crystal & symmetry & theory & result \\
\hline
In$_{3}$AsSe$_{6}$ & No. 2 & r2SCAN+rVV10 & volume of the conventional unit cell 545.6 Å³; number of atoms in the cell 20 \\
hydrophilite (CaCl$_{2}$) & - & r2SCAN+rVV10 & volume of the conventional unit cell (6 atoms) 164.2 Å³ \\
Pd$_{4}$S & No. 114 & r2SCAN+rVV10 & unit cell volume 146.8 Å³; number of formula units Z 2; volume per atom 14.68 Å³ \\
Mg$_{4}$TiN$_{4}$ & No. 63 & r2SCAN & volume of the conventional unit cell 437.4 Å³; number of formula units Z 4 \\
ScNbPd$_{2}$Sn$_{2}$ & No. 31 & r2SCAN & conventional cell volume 247.6 Å³; number of formula units Z 2 \\
Zr$_{4}$HF$_{3}$ & No. 121 & r2SCAN & unit cell volume 246.4 Å³; number of formula units Z 2; volume per atom 15.40 Å³ \\
Cu3PSe2S2 & Fmm2 & r2SCAN & unit-cell volume (32 atoms) 599.4 Å³ \\
H & No. 194 & r2SCAN+rVV10 & conventional cell volume 52.68 Å³; number of atoms in the cell 4 \\
Ge$_{3}$Sn & No. 115 & PBE & volume of the conventional unit cell (4 atoms) 107.6 Å³ \\
FeTiMoO$_{6}$ & No. 102 & r2SCAN+U & unit cell volume 195.5 Å³; number of formula units Z 2 \\
CaPd2As2 & I4/mmm & PBEsol & unit cell volume (10 atoms) 185.8 Å³ \\
Co$_{2}$Ni$_{3}$In & No. 160 & r2SCAN & unit cell volume (hexagonal axes) 225.2 Å³; number of atoms in the cell 18 \\